At the r2SCAN+rVV10 level, Rb2K2HgBi2 (R-3m) shows a theoretical least direct gap of 0.81 eV and a theoretical band gap with spin-orbit coupling of 0.39 eV.
At the r2SCAN level, CaScNpO6 (P-31c) shows a theoretical least direct gap of 1.40 eV and a theoretical band gap with spin-orbit coupling of 1.15 eV.
At the HSE06 level, C12H9O3PSe (R3c) shows a theoretical least direct gap of 4.19 eV and a theoretical band gap with spin-orbit coupling of 4.09 eV.
At the HSE06 level, Tl2SrNb2O7 (C2/m) shows a theoretical least direct gap of 3.38 eV, a theoretical band gap with spin-orbit coupling of 2.46 eV and a theoretical least direct gap with spin-orbit coupling of 3.38 eV.
According to r2SCAN+rVV10, Na3Sr3Sb2P (P-62m) has a theoretical least direct gap of 1.56 eV and a theoretical band gap with spin-orbit coupling of 1.49 eV.
According to r2SCAN, Na2HPO4 (P2_1/c) has a theoretical least direct gap of 5.71 eV.
According to HSE06, CaB2S4 (P21/c) has a theoretical least direct gap of 3.88 eV and a theoretical band gap with spin-orbit coupling of 3.88 eV.
At the r2SCAN+rVV10 level, SBr3Cl (Pmn2_1) shows a theoretical least direct gap of 2.51 eV.
According to HSE06, FrTiCl3 (C2/m) has a theoretical least direct gap of 2.35 eV and a theoretical band gap with spin-orbit coupling of 2.32 eV.
According to HSE06, Pd6ZrO8 (Fm-3m) has a theoretical least direct gap of 2.90 eV.
According to HSE06, K3Pr2AcS6 (C2/m) (remark: 4f levels left out) has a theoretical least direct gap of 3.55 eV, a theoretical band gap with spin-orbit coupling of 3.28 eV and a theoretical least direct gap with spin-orbit coupling of 3.51 eV.
In the lab, Cu2CdSnS4 (I-42m) shows a band gap of 1.38 eV (tetragonal) and a density of 4.77 g/cm³ (tetragonal, calculated from X-ray cell). According to r2SCANh, stannite Cu2CdSnS4 (I-42m) has a theoretical least direct gap of 0.98 eV, a density of 4.77 g/cm³ and an energy above competing phases of -13 meV/atom.
According to r2SCAN, Sr2RhTaO6 (I4/m) has a theoretical least direct gap of 1.57 eV and a theoretical band gap with spin-orbit coupling of 1.52 eV.
At the HSE06 level, normal spinel MgAl2O4 shows a theoretical least direct gap of 7.22 eV.
According to r2SCAN+U, Sr2BiFeO6 (P2_1/c) has a theoretical least direct gap of 1.25 eV.
According to r2SCANh, Ba(ClO3)2 (Fdd2) has a theoretical least direct gap of 7.02 eV, a theoretical band gap with spin-orbit coupling of 6.91 eV, a density of 3.32 g/cm³ and an energy above competing phases of 162 meV/atom.